First-principles data

PBEsol gives a neutral Zn vacancy in rhombohedral Sr₂Rh₃Zn (No. 166) (24-atom host supercell) a density of states within about 0.4 eV of the Fermi energy of 0.990 states/eV per atom. r2SCAN predicts that neutral Fe on the Co site in B2 CoFe (No. 221) (32-atom host supercell) has a density of states within about 0.4 eV of the Fermi energy of 0.382 states/eV per atom, a DOS spin polarization near EF of -28.57 %, a net spin magnetic moment per cell of 76.59 Bohr magnetons and a maximum local spin moment of 3.012 Bohr magnetons.